compound, symmetry, system, functional, remark, electron effective mass [m0]
Ga2SbTe4, "P4/nnc, tetragonal", -, r2SCAN+rVV10, -, 0.28
AuPF6, "C2/c, monoclinic", -, DFT-HSE06, -, 0.87
KCd2AcF8, I-4m2, -, DFT-r2SCAN, -, 0.53
BaAg2HfSe4, "I222, orthorhombic", -, r2SCAN+rVV10, -, 0.69
C16H6Cl2N4, "P21/c, monoclinic", at 4 GPa, DFT (LDA), -, 1.38
HfZrTiS6, "R3, rhombohedral", -, optB88-vdW, -, 0.63
NpI3Br, "Cmcm, orthorhombic", -, r2SCAN+rVV10, -, 13.00
Fr3KSe2, "P-4m2, tetragonal", -, r2SCAN+rVV10, -, 0.30
PbSnSSe, "Cm, monoclinic", -, rev-vdW-DF2, doubtful, 0.22
InGaAl2Sb4, Amm2, -, HLE17, doubtful: the gap is so narrow that the bands may be inverted, 0.03
skippenite (Bi2Se2Te), R-3m, +2.4% uniaxial strain along [0001], r2SCAN+D3(BJ), -, 0.15
Rb2Pm2PaSe6, "C2/m, monoclinic", -, r2SCAN+rVV10, -, 1.60
FrKAg2Te2, "P-3m1, trigonal", -, DFT-r2SCAN, -, 0.10
PbZnS2, R-3m, -, TASK, -, 0.23
NiY2GeO6, "R-3, rhombohedral", -, r2SCAN+rVV10, -, 1.96
CsClF, "I4/mmm, tetragonal", -, DFT (LDA), -, 2.01
Pb3ZrHf2O9, "Cm, monoclinic", constrained to the Pb3ZrTi2O9 lattice, DFT-PBEsol, -, 0.30
La3YO6, "Ia-3, cubic", -, DFT-r2SCAN, -, 0.69
Ag2PbI4, "C2/m, monoclinic", -, DFT-r2SCAN, -, 0.38
TlAgMg2S4, "I-42m, tetragonal", -, DFT-r2SCAN, -, 0.26
ZrPt2Se6, C2/m, +1.2% biaxial strain in the (001) plane, r2SCAN+D3(BJ), -, 0.63
AgC4N3, Ima2, at 4 GPa, r2SCAN+D3(BJ), doubtful, 2.77
NaOsF6, R-3m, -, DFT-r2SCAN, -, 5.30
RbInAs2O7, "P-1, triclinic", -, DFT-r2SCAN, -, 0.45
HfPt2Se5Te, "Cm, monoclinic", -, rVV10, doubtful: the gap is so narrow that the bands may be inverted, 0.93
Cd3GeS3Te, "Amm2, orthorhombic", -, OFR2, -, 0.37
ordered Cd0.6Hg0.4S0.2Te0.8, "Imm2, orthorhombic", -, DFT-r2SCAN, doubtful: the gap is so narrow that the bands may be inverted, 0.04
ordered Hf0.5Zr0.5O2, "I41/a, tetragonal", -, DFT-r2SCAN, -, 0.97
MgCr2O2(PO4)2, "P-1, triclinic", -, r2SCAN+U, -, 3.00
Fr2LiCrCl6, "P-3m1, trigonal", -, r2SCAN+U+rVV10, -, 7.40
Ba5As2OSe, "Cmc21, orthorhombic", -, r2SCAN+rVV10, -, 0.36
SrCoPoO5, "C2/c, monoclinic", -, r2SCAN+U, -, 0.51